With PBE, we obtain for PdFe [Pm-3m] (remark: not the ground state) a cell volume V (2 atoms) of 28.36 Å³.
Calculations on half-Heusler NbFeSb with r2SCAN+rVV10 yield a cell volume V of 206.3 Å³ and a number of atoms in the cell of 12.
Calculations on rock-salt MgSe [Fm-3m] with PET-OMat-S (machine-learned potential) yield a cell volume V of 167.0 Å³, a number of formula units Z of 4 and a volume per atom of 20.88 Å³.
Calculations on hexagonal Sb2Si3O9 [P6_3/m, #176] with r2SCAN+D4 yield a cell volume V (Z = 2) of 377.4 Å³.
Calculations on Ti3Co2Ga3 [P-62m] with PBEsol yield a cell volume V of 111.5 Å³ and a number of formula units Z of 1.
With PBEsol, we obtain for Ta3MoSe6 [R3] a cell volume V (hexagonal axes) of 593.0 Å³, a number of atoms in the cell of 30 and a volume per atom of 19.77 Å³.
With r²SCAN, we obtain for NaBa2RuO6 [Fm-3m] a cell volume V (Z = 4) of 561.0 Å³.
With r2SCAN+rVV10, we obtain for orthorhombic TlSn2Te3 [Immm, #71] a cell volume V (12 atoms) of 382.1 Å³.